When YMgPt4Ga2 (R-3m) is calculated with r²SCAN, the ρλ along the worst axis is 27.0 ×10⁻¹⁶ Ω m².